Calculated properties

Compound & Symmetry & Theory & Result \\
\hline
hexagonal BaCu & P6$_{3}$/mmc, #194 & HSE & unit cell volume 298.0 Å³; number of formula units Z 4; volume per atom 37.25 Å³ \\
monoclinic LiScF$_{4}$ & C2/m, #12 & GGA-PBE & unit cell volume 137.9 Å³; number of formula units Z 2 \\
tetragonal IrPt$_{3}$ & P4/mmm, #123 & r²SCAN & unit cell volume (4 atoms) 60.32 Å³ \\
CsCl-type ZrOs & - & MACE-MPA-0 (machine-learned potential) & unit cell volume 35.60 Å³; number of formula units Z 1; volume per atom 17.80 Å³ \\
tetragonal ScAl$_{2}$N$_{3}$ & I$\bar{4}$m2, #119 & BEEF-vdW & unit cell volume (12 atoms) 143.4 Å³; volume per atom 11.95 Å³ \\
monoclinic SrLaFe$_{2}$O$_{6}$ & C2/m, #12 & r²SCAN+U & unit cell volume 472.4 Å³; number of atoms in the cell 40 \\
In3Al2P3As2 & Imm2 & HSE & unit cell volume 489.7 Å³; number of atoms in the cell 20 \\
orthorhombic Sr$_{2}$Pd$_{2}$Ge & Fdd2, #43 & r²SCAN & unit cell volume (40 atoms) 956.8 Å³ \\
Y2C3N6 & R-3c & PET-OMat-S (machine-learned potential) & unit cell volume (hexagonal axes) 1088 Å³; number of formula units Z 6 \\
orthorhombic LiSi$_{2}$N$_{3}$ & Cmc2$_{1}$, #36 & MACE-MPA-0 (machine-learned potential) & unit cell volume 236.6 Å³; number of formula units Z 4 \\
3R beta-CuCNS & - & GGA-PBEsol & unit cell volume (hexagonal axes, Z = 3) 199.2 Å³ \\
rhombohedral YGa$_{3}$ & R$\bar{3}$m, #166 & GGA-PBEsol & unit cell volume (hexagonal axes) 894.7 Å³; number of atoms in the cell 48; volume per atom 18.64 Å³ \\
rhombohedral RuCo$_{3}$Si$_{4}$ & R3, #146 & GGA-PBEsol & unit cell volume (hexagonal axes) 269.6 Å³; number of atoms in the cell 24 \\
hexagonal Zr$_{5}$CoSb$_{3}$ & P6$_{3}$/mcm, #193 & r²SCAN & unit cell volume 373.1 Å³; number of formula units Z 2 \\
PdAu2In6 & C2/c & r²SCAN & unit cell volume (Z = 4) 828.3 Å³ \\
monoclinic TiMo$_{3}$Se$_{6}$Te$_{2}$ & Cm, #8 & rev-vdW-DF2 & unit cell volume (24 atoms) 529.3 Å³; volume per atom 22.06 Å³ \\
monoclinic PbB$_{2}$O$_{3}$F$_{2}$ & Pc, #7 & r²SCAN+rVV10 & unit cell volume (16 atoms) 161.0 Å³ \\
β-PdBi & - & r²SCAN & unit cell volume (32 atoms) 686.4 Å³ \\
monoclinic HgZn$_{37}$MnPtTe$_{40}$ & Pm, #6 & r²SCAN+rVV10 & unit cell volume (Z = 1) 2262 Å³ \\
monoclinic LaAuOSe & P2$_{1}$, #4 & r²SCAN+rVV10 & unit cell volume 350.6 Å³; number of formula units Z 4 \\
Na2BaSiS4 & I-42m & r²SCAN & unit cell volume (16 atoms) 393.9 Å³ \\
Cd2HfSiO6 & Cm & MACE-MPA-0 (machine-learned potential) & unit cell volume 229.6 Å³; number of formula units Z 2 \\
trigonal LaNiO$_{6}$I & P312, #149 & BLYP & unit cell volume 132.8 Å³; number of formula units Z 1 \\
tetragonal Ti$_{4}$TaAl$_{5}$ & P4/mmm, #123 & r²SCAN & unit cell volume 161.5 Å³; number of formula units Z 1 \\
Ag & Fm-3m & GGA-PBE & unit cell volume 71.34 Å³; number of atoms in the cell 4 \\
cubic Cu$_{3}$IrIn$_{8}$ & Pm$\bar{3}$m, #221 & r²SCAN+D3(BJ)-ATM+SOC & unit cell volume (Z = 1) 248.2 Å³; volume per atom 20.68 Å³ \\
monoclinic Mg$_{2}$SnGeN$_{4}$ & Pc, #7 & PET-OMAD-S (machine-learned potential) & unit cell volume 205.5 Å³; number of formula units Z 2 \\
monoclinic Y$_{3}$Ni$_{4}$Zn$_{2}$ & C2/m, #12 & r²SCAN & unit cell volume 314.6 Å³; number of atoms in the cell 18 \\
β-MoSi$_{2}$ & - & GGA-PBE & unit cell volume (9 atoms) 122.1 Å³ \\
LaAuO3 & C2/m & r²SCAN & unit cell volume (20 atoms) 306.0 Å³ \\
orthorhombic BaCaSiS$_{4}$ & Pnma, #62 & r²SCAN & unit cell volume (Z = 4) 756.3 Å³ \\
rhombohedral Sm & - & HSE & unit cell volume (hexagonal axes) 317.2 Å³; number of atoms in the cell 9 \\